Calculations on the (100) face of manganese vanadium oxide MnV$_{5}$O$_{12}$ in C2 (outermost layer 3 O, subsurface O, 2 V and 2 O) with r2SCAN meta-GGA yield a work function of 5.88 eV.

With HSE06 hybrid DFT, we obtain for the (010) face of barium iridium oxide Ba$_{6}$IrO$_{2}$ in C2/m (slab thickness = 6.5 Å) a work function of 2.06 eV.

Calculations on the (10-11) Ti$_{5}$Al$_{2}$C$_{3}$ MAX phase surface (outermost layer Al, subsurface Ti and Al) with r2SCAN meta-GGA yield a work function of 4.08 eV.

With r2SCAN meta-GGA, we obtain for the (010) face of Sc-Fe-Ga compound ScFe$_{6}$Ga$_{6}$ in Immm (outermost layer Ga, subsurface 6 Fe) a work function of 4.72 eV.

With r2SCAN meta-GGA, we obtain for the (001) face of La-Pt-Ga-Al compound LaPtGa$_{2}$Al$_{4}$ in P4/mmm (outermost layer a half layer of La, subsurface Ga) a work function of 3.16 eV.

With HSE06 hybrid DFT, we obtain for the (110) face of Fe-Al compound Fe$_{2}$Al in I4$_{1}$/amd (slab thickness = 6.3 Å) a work function of 4.06 eV.

Calculations on the (0001) face of Ti-Pd-Al compound TiPdAl in P6$_{3}$/mmc (outermost layer Ti, subsurface PdAl) with r2SCAN meta-GGA yield a work function of 3.07 eV.

With r2SCAN meta-GGA, we obtain for the (100) V$_{6}$GeSb surface in Pm-3 (outermost layer a half layer of V, subsurface V$_{2}$Ge) a work function of 3.96 eV.

Calculations on the (111) face of Fe-Pt compound FePt in I4$_{1}$/amd with r2SCAN meta-GGA yield a work function of 4.70 eV.

With r2SCAN meta-GGA, we obtain for the (10-11) surface of YAg2Zn3 in P6/mmm (ending in YZn2 over Ag) a work function of 3.63 eV.

Calculations on the (211) β-Y$_{5}$Mg$_{24}$ surface (outermost layer Mg, subsurface 2 Mg and 2 Mg) with r2SCAN meta-GGA yield a work function of 3.57 eV.

Calculations on the (100) face of Zr-Ni-Sn compound Zr$_{2}$Ni$_{2}$Sn in P4$_{2}$/mnm (slab thickness = 3.5 Å) with r2SCAN+rVV10 yield a work function of 3.78 eV.

With HSE06 hybrid DFT, we obtain for the (11-20) surface of Ge3C in R-3m (7.3 Å film) a work function of 4.52 eV.

Calculations on the (001) face of titanium germanide Ti$_{3}$Ge in Cmcm (slab thickness = 9.1 Å) with DFT-LDA yield a work function of 4.39 eV.

With r2SCAN meta-GGA, we obtain for the (110) tetragonal CuCr$_{2}$O$_{4}$ surface in I4$_{1}$/amd (outermost layer 2 O, subsurface 2 Cr) a work function of 5.10 eV.

With r2SCAN meta-GGA, we obtain for the (20-21) Ni$_{6}$Si$_{2}$B surface in P-62m (non-spin-polarized) a work function of 4.93 eV.

With r2SCAN meta-GGA, we obtain for the (10-17) face of praseodymium protactinium carbide PrPaC$_{2}$ in R-3m a work function of 2.29 eV.

With r2SCAN meta-GGA, we obtain for the (100) Nb$_{5}$SiB$_{2}$ T2 phase surface a work function of 3.36 eV.

Calculations on the (110) γ-TiAl surface with r2SCAN meta-GGA yield a work function of 3.98 eV.

Calculations on the (11-3) face of calcium palladium antimonide Ca$_{2}$Pd$_{2}$Sb in C2/c with r2SCAN meta-GGA yield a work function of 3.56 eV.

With HSE06 hybrid DFT, we obtain for the (110) face of Hf-Ir-Al compound HfIr$_{5}$Al$_{4}$ in P4/mmm (slab thickness = 6.3 Å) a work function of 4.87 eV.

Calculations on the (110) face of Li-Mg-Pd-Sn compound LiMgPdSn in F-43m (slab thickness = 9.1 Å) with r2SCAN+rVV10 yield a work function of 3.68 eV.

Calculations on a two-dimensional (2D) nanosheet of ordered Hf$_{0.5}$Ti$_{0.5}$Te$_{2}$ in P2/m (1-layer) with optB86b-vdW yield a work function of 5.01 eV.

With r2SCAN meta-GGA, we obtain for the (11-24) face of Ba-Hg-Sn compound BaHgSn in P6$_{3}$/mmc (outermost layer BaHgSn, subsurface BaHgSn) a work function of 3.44 eV.